* RbLiTa2O6 (Amm2): MACE-MPA-0+D3(BJ) (machine-learned potential) conventional cell volume 258.8 Å³, number of atoms in the cell 20
* Cd₂Cl₆Hg (C2/m): r2SCAN+D4 conventional cell volume 456.7 Å³, number of formula units Z 2
* CdINaTe (R3m): WC conventional cell volume (hexagonal axes) 375.0 Å³, number of atoms in the cell 12
* GaGeLi (P6₃mc): r²SCAN conventional cell volume 102.3 Å³, number of atoms in the cell 6
* AuPd₈Sb₂ (Cm): r²SCAN conventional cell volume (22 atoms) 369.4 Å³, volume per atom 16.79 Å³
* Al₃NbRu₄ (Cmmm): r²SCAN conventional cell volume 445.3 Å³, number of formula units Z 4, volume per atom 13.92 Å³
* SrCu2PbSe4 (Ama2): GGA-PBEsol conventional cell volume (Z = 4) 789.7 Å³
* BKS₂ (R3̄c): GGA-PBEsol conventional cell volume (hexagonal axes, Z = 18) 1753 Å³, volume per atom 24.34 Å³
* hcp Ru (P63/mmc): MS-PBEl conventional cell volume (2 atoms) 26.89 Å³
* Mo3Rh5 (Amm2): HSE conventional cell volume (Z = 2) 223.8 Å³, volume per atom 13.99 Å³
* KBaLaWO6 (F-43m): r²SCAN conventional cell volume (40 atoms) 635.1 Å³
* NaNbTe2 (P63/mmc): r2SCAN+rVV10 conventional cell volume (Z = 2) 200.5 Å³
* HfNb₂Zr (Cmm2): vdW-DF2 conventional cell volume 172.1 Å³, number of formula units Z 2, volume per atom 21.51 Å³
* Pd₂Si (Fm3̄m): GGA-PBE conventional cell volume 188.4 Å³, number of formula units Z 4
* ordered Sn₀.₅Ge₀.₅ (F4̄3m): GGA-PBE conventional cell volume 239.6 Å³, number of atoms in the cell 8, volume per atom 29.94 Å³
* marcasite FeTe₂ (Pnnm): BLYP conventional cell volume 138.7 Å³, number of formula units Z 2
* CoPt₂Zn (P4mm): GGA-PBEsol conventional cell volume 53.73 Å³, number of formula units Z 1, volume per atom 13.43 Å³
* BrCd₃Cl₂Sb (Pm): MACE-MPA-0 (machine-learned potential) conventional cell volume (Z = 1) 252.4 Å³
* Mn3Se4 (P63/m): GGA-PBEsol conventional cell volume 263.3 Å³, number of atoms in the cell 14
* Co₃Fe₄Ni (Pmmm): EAM (force field) conventional cell volume 91.28 Å³, number of formula units Z 1, volume per atom 11.41 Å³
* BrHIRb (R3m): r2SCANh conventional cell volume (hexagonal axes, Z = 3) 554.5 Å³
* Al₂As₂InP (Immm): AM05 conventional cell volume 224.9 Å³, number of atoms in the cell 12, volume per atom 18.74 Å³
* Mn₂PSiY (I4mm): r²SCAN conventional cell volume (Z = 2) 150.4 Å³, volume per atom 15.04 Å³
* As₃Ca₄Cu₄Sb (I4mm): SevenNet-l3i5 (machine-learned potential) conventional cell volume 493.8 Å³, number of atoms in the cell 24
* Au₇Cu (Fmmm): MACE-MPA-0 (machine-learned potential) conventional cell volume 558.4 Å³, number of formula units Z 4, volume per atom 17.45 Å³
* Br₈SnV₃ (R3̄m): r2SCAN+U+rVV10 conventional cell volume (hexagonal axes, Z = 3) 1011 Å³
* TiWO4 (C2/m): r2SCAN+rVV10 conventional cell volume 254.6 Å³, number of atoms in the cell 24
* PtTe₂ (P2₁/c): r²SCAN conventional cell volume 177.4 Å³, number of formula units Z 2
* B₃Nb₂Zr₂ (C2/m): PET-OMAD-S (machine-learned potential) conventional cell volume 204.7 Å³, number of atoms in the cell 14, volume per atom 14.62 Å³
* Al₃PdRe₄ (P4/mmm): GGA-PBE conventional cell volume (Z = 1) 115.2 Å³, volume per atom 14.40 Å³
* Pt₃Sb₅Ti (C2/m): r2SCAN+rVV10 conventional cell volume 796.7 Å³, number of atoms in the cell 36
* Rh (P6₃/mmc): GGA-PBEsol conventional cell volume 54.11 Å³, number of atoms in the cell 4